crystal  symmetry  functional  electrical resistivity due to phonon scattering at 300 K along the least resistive direction [micro-ohm cm]  maximum-to-minimum directional resistivity ratio  phonon contribution to the electrical resistivity at 77 K (Ziman formula) [micro-ohm cm]  temperature coefficient of the phonon-limited resistivity at 300 K [% per K]  Drude scattering time τ at 300 K [fs]  unscreened plasma energy ħω_p calculated with the PBEsol functional [eV]
BaZr4Te8  R-3m  PBEsol  81.88  19.90  26.07  0.343  5.5  2.73
Pd5AlI2  I4/mmm  PBEsol  44.38  2.87  11.72  0.346  17.9  2.20
LiTi₆C₅O₂  R-3m  PBEsol  18.58  42.80  1.06  0.541  20.0  2.98